Formula  Symmetry  Functional  Result
VTe (vanadium monotelluride)  #129  r2SCAN+rVV10  exfoliation energy 21.0 meV/Å²; exfoliation energy 80 meV/atom; layer ionisation energy 5.02 eV
IrBr3  C2/m  r2SCAN+rVV10  exfoliation energy 15.1 meV/Å²; exfoliation energy 66 meV/atom; layer ionisation energy 6.06 eV
H4O6P2Sr  #2  r2SCAN+rVV10  exfoliation energy 32.3 meV/Å²; exfoliation energy 49 meV/atom; layer ionisation energy 6.60 eV; layer electron affinity 0.38 eV
NiBrCl  Pmn21  r2SCAN+U+rVV10  exfoliation energy 14.0 meV/Å²; exfoliation energy 51 meV/atom; layer ionisation energy 7.14 eV; layer electron affinity 4.48 eV